CuPd₂F₆ (copper palladium fluoride) (P4₂/mnm, #136) by r2SCAN+U => V_zz at the Cu nucleus 28.2 ×10²¹ V/m², η_Q(Cu) 0.27, unsigned quadrupole coupling constant (QCC) of Cu 150 MHz, highest nuclear quadrupole resonance frequency of copper 76.0 MHz